DFT results

GGA-PBEsol run on zirconium vanadium germanide Zr4V2Ge5 [Ibam, #72] finished: unit-cell volume (44 atoms) = 740.9 Å³, volume per atom = 16.84 Å³
r²SCAN run on RbK(OH)2 [I4/m, #87] finished: unit-cell volume = 340.6 Å³, number of formula units Z = 4
GGA-PBE run on ordered Hf0.25Ti0.75O2 [P2/m, #10] finished: unit-cell volume (12 atoms) = 134.7 Å³, volume per atom = 11.23 Å³
r²SCAN run on yttrium gold sulfide YAuS2 [Pnma, #62] finished: volume of the conventional unit cell = 384.3 Å³, number of atoms in the cell = 16
GGA-PBE run on MoNbN2 [P-6m2] finished: conventional cell volume = 41.65 Å³, number of formula units Z = 1, volume per atom = 10.41 Å³
r²SCAN run on PdPt4SiSb [P4/mmm] finished: cell volume (Z = 1) = 112.1 Å³, volume per atom = 16.01 Å³
r²SCAN+D4 run on Nb5Sb9Se20 [P1, #1] finished: unit-cell volume (Z = 1) = 912.9 Å³
r²SCAN+rVV10 run on magnesium beryllium telluride MgBe3Te4 [Pm, #6] finished: volume of the conventional unit cell (24 atoms) = 598.6 Å³
r²SCAN run on indium niobium tungsten nitride InNbWN4 [P4122, #91] finished: volume of the unit cell = 345.5 Å³, number of atoms in the cell = 28
GGA-PBEsol run on indium aluminum phosphide InAl3P4 [Cm, #8] finished: conventional cell volume = 345.1 Å³, number of formula units Z = 2
r²SCAN+rVV10 run on cobalt carbide CoC4 [P-3m1, #164] finished: unit cell volume (Z = 1) = 39.20 Å³
BEEF-vdW run on CdZn3S3Te [P3m1, #156] finished: unit cell volume = 195.0 Å³, number of atoms in the cell = 8
PBE+D3 run on Li2O [Fm-3m] finished: volume of the unit cell = 93.64 Å³, number of formula units Z = 4
r²SCAN+U run on cesium thallium neptunium oxide Cs4TlNp3O12 [I4/mmm, #139] finished: unit cell volume = 723.2 Å³, number of formula units Z = 2
LAK run on gold aluminum sulfide AuAlS2 [P-3m1, #164] finished: unit cell volume (Z = 1) = 74.04 Å³
GGA-PBE run on In4GaAs3Sb2 [Cm, #8] finished: unit cell volume = 619.8 Å³, number of formula units Z = 2
AM05 run on Ru2AgCu3 intermetallic [Amm2, #38] finished: volume of the conventional unit cell = 157.8 Å³, number of formula units Z = 2, volume per atom = 13.15 Å³
GGA-PBEsol run on Zn2SeTe [P3m1] finished: unit-cell volume = 100.6 Å³, number of atoms in the cell = 4, volume per atom = 25.16 Å³
SevenNet-l3i5+D3(BJ) (machine-learned potential) run on WMo2S5Te [P3m1, #156] finished: volume of the unit cell (Z = 1) = 164.0 Å³, volume per atom = 18.22 Å³
r²SCAN run on LiAgSc2Se3Te [P1, #1] finished: unit cell volume = 228.5 Å³, number of atoms in the cell = 8
PET-OMAD-S (machine-learned potential) run on sodium magnesium zinc arsenide Na2MgZnAs2 [P-4m2, #115] finished: unit cell volume = 129.5 Å³, number of atoms in the cell = 6
MACE-MPA-0 (machine-learned potential) run on calcium thallium iodide CaTl2I4 [C2/m, #12] (remark: doubtful: it relaxed to a cell whose proportions differ from the given one's by over 8%) finished: cell volume = 642.6 Å³, number of formula units Z = 2
MEAM (force field) run on FeCo4Ni2 intermetallic [R3m, #160] (remark: doubtful: the cell isn't fully relaxed) finished: unit cell volume (hexagonal axes) = 234.3 Å³, number of formula units Z = 3
r²SCAN run on K5HF4 [R-3m, #166] finished: conventional cell volume (hexagonal axes) = 581.1 Å³, number of atoms in the cell = 30
MACE-MPA-0 (machine-learned potential) run on tantalum titanium silicide Ta3TiSi8 [C222, #21] finished: volume of the unit cell (Z = 2) = 346.1 Å³, volume per atom = 14.42 Å³
r²SCAN run on Mg2SSe [R-3m] finished: conventional cell volume (hexagonal axes, 12 atoms) = 227.1 Å³, volume per atom = 18.93 Å³
GGA-PBEsol run on PbFe2SnO6 [Fm-3m] finished: cell volume = 439.6 Å³, number of atoms in the cell = 40
GGA-PBEsol run on titanium aluminum nitride Ti3AlN [Pm-3m, #221] finished: conventional cell volume = 68.27 Å³, number of formula units Z = 1
PBE+D3(BJ) run on WMoS2Te2 [Pm, #6] finished: unit cell volume = 256.5 Å³, number of atoms in the cell = 12
SevenNet-l3i5 (machine-learned potential) run on copper indium aluminum selenide Cu2InAlSe4 [I-4, #82] finished: cell volume V (16 atoms) = 379.9 Å³, volume per atom = 23.75 Å³
r²SCAN run on molybdenum niobium nitride MoNb2N3 [C2/m, #12] finished: volume of the unit cell = 256.0 Å³, number of formula units Z = 4, volume per atom = 10.67 Å³
PET-OMAD-S (machine-learned potential) run on TeSe3 [Im-3m] finished: volume of the conventional unit cell (Z = 2) = 191.0 Å³, volume per atom = 23.87 Å³